Computed values

BaB$_2$S$_6$ in Cmce, No. 64 (at T = 300 K) was studied in DFT-r2SCAN, where its cutoff frequency for 50% of the phonon heat transport equals 52 cm-1 and its cutoff frequency for 90% of the phonon heat transport equals 224 cm-1.
The point defect C$_{N}$ in YAl$_7$N$_8$ (yttrium aluminum nitride) in Cm, No. 8 (2a position with (x, y, z) = (0.7, 0, 0.01)) was studied in r2SCAN with HSE06 band edges (remark: further charges may be stable), where its free-to-bound emission linewidth at room temperature (electron capture in charge state 0) equals 0.59 eV.
Within DFT-r2SCAN, a dilute Cu solute in Ti2CN in R-3m is found to have a ΔV per Cu atom of 9.7 Å^3 and a change in heat of solution ΔH$_{sol}$ on going from the elemental reference to saturation of 0.00 eV.
Within strained cells' levels (r2SCAN, without spin-orbit coupling), In$_2$GeS in Pna2$_1$, No. 33 (temperature: 900, bands: hse06, carriers: holes, doping: 19) is found to have a deformation potential E$_{def}$ of the valence band of 1.4 eV.
BiSbSe$_4$ in C2/m, No. 12 was studied in DFT-HSE06, where its computed direct band gap equals 1.20 eV.
Within r2SCAN+rVV10, β-SeO$_2$ in Pmc2$_1$, No. 26 is found to have a bulk-to-shear modulus ratio of 1.75, a longitudinal speed of sound of 3.52 km s⁻¹, a transverse sound velocity of 2.00 km s⁻¹, a v$_m$ of 2.23 km s⁻¹, a Θ$_D$ of 276 K and a theoretical minimum κ$_L$ of 0.72 W m-1 K-1.
Within DFT-r2SCAN, CrNiAl$_{12}$ intermetallic in Amm2, No. 38 is found to have an elastic constant C$_{11}$ of 163 GPa, an elastic constant C$_{12}$ of 52.7 GPa, an elastic constant C$_{13}$ of 84.6 GPa, an elastic constant C$_{22}$ of 226 GPa, an elastic constant C$_{23}$ of 46.2 GPa and an elastic constant C$_{33}$ of 181 GPa.
Within DFT-HSE06, In$_2$GeF$_4$ in I4/mmm, No. 139 is found to have a threshold energy for strong absorption (10 per micrometer) of 2.587 eV, a reflectance R at λ = 589 nm of 23.77 %, an optical constant n at 589 nm of 2.903, an imaginary refractive index (589 nm) of 0.001, an optical constant n at 193 nm of 1.533 and an imaginary refractive index (193 nm) of 0.909.